First-principles data

According to r2SCAN, ScNb4C4 (I4/m) has a number of electrons in occupied 3d states per Sc atom of 1.8, a band center ε_3d − EF of occupied Sc states of -2.67 eV, a number of electrons in occupied 4d states per Nb atom of 4.0, a number of electrons in occupied 2p states per C atom of 3.2 and a band center ε_2p − EF of occupied C states of -4.32 eV.

According to r2SCAN+U+rVV10, TiCl3 (C2/c) (at 600 K) has a lattice contribution to the thermal conductivity parallel to a of 1.9 W/mK.

At the r2SCAN and HSE06 level, Cs2Cu3ZrF12 (R-3m) shows a high-frequency dielectric constant ε∞ of 2.20, an ionic contribution to the dielectric constant of 9.08, a real part of the refractive index of 1.48, a birefringence of 0.046, a normal-incidence reflectivity from ε∞ of 0.038 and a high-frequency polarizability α∞ of 20.6 Å³ per formula unit.

At the r2SCAN+U level, Mn2FeAlO6 (P1) shows a density-of-states mass of conduction electrons of 1.9 m_0, an effective conduction band density of states (300 K) of 6.4e+19 per cm³, an energy difference from the first conduction band to the next with the same spin of 0.68 eV, an exchange splitting between the conduction band minima of the two spin channels of 2.32 eV, a hole effective mass mp* of 2.1 m_0 and a hole density-of-states effective mass of 3.0 m_0.

At the r2SCAN level, MgSn(SO4)2 (C2/m) shows a ratio of bulk modulus to shear modulus of 1.82, a vl of 5.42 km s⁻¹, a transverse acoustic velocity of 3.05 km s⁻¹, a mean sound speed of 3.40 km s⁻¹, a Debye temperature of 429 K and a lower limit of lattice thermal conductivity of 1.2 W/mK.

At the r2SCAN level, alpha-Ta2C (P-3m1) shows a vibrational Helmholtz free energy at 50 K of 59 meV per atom, a vibrational Helmholtz free energy at 100 K of 57 meV per atom, a vibrational Helmholtz free energy at 200 K of 45 meV per atom, a vibrational Helmholtz free energy at 298 K of 24 meV per atom, a vibrational Helmholtz free energy at 600 K of -76 meV per atom and a vibrational Helmholtz free energy at 1000 K of -265 meV per atom.

According to r2SCAN+rVV10, Sr3P2S8 (R-3c) (remark: without LO-TO splitting) has a highest Γ-point phonon frequency of 567 cm⁻¹.

According to r2SCAN+rVV10, Na2Cu2Te3 (C2/m) has a maximum ρλ over the transport axes of 163 ×10⁻¹⁶ Ω m².